formula, space group, functional, result
trigonal RhSc3FeAg3O9, P3m1, r²SCAN+U, "stabilization energy of the most stable spin configuration found, collinear or not, relative to the trial's own configuration 21.0 meV per magnetic atom; E(lowest collinear) − E(noncollinear) 21.0 meV per magnetic atom"
CdCo3S4, P-43m, DFT-r2SCAN, "stabilization energy of the most stable spin configuration found, collinear or not, relative to the trial's own configuration 6.6 meV per magnetic atom; energy gain of noncollinear order at fixed geometry 5.2 meV per magnetic atom; spin-spin angle θ_ij of the nearest noncollinear pair 135 deg; E(lowest collinear) − E(noncollinear) 4.9 meV per magnetic atom; noncoplanar stabilization energy relative to the most stable coplanar or collinear spin configuration 0.0 meV per magnetic atom; E_FM − E_min (minimum over collinear and non-collinear orders) 140 meV per magnetic atom"